DFT results

| formula | space group | functional | remark | ΔE_f [eV atom⁻¹] |
|---|---|---|---|---|
| CaNiGa6 | P4/mmm | WC | doubtful: it includes the strain energy of another functional's geometry | -0.38 |
| Na2NpCl5 | Cmcm | r²SCAN+U | - | -2.20 |
| Pd2PtAl | P4/mmm | SG4 | - | -0.56 |
| RbNaCoMnSe3 | P212121 | HSE | - | -1.05 |